Calculated properties

Q: What does DFT-HSE06 give for CuGa2Ir2Ti2V [P-4m2, no. 115] (remark: another spin order may be lower)?
A: The net magnetic moment is 2.07 μB/formula unit.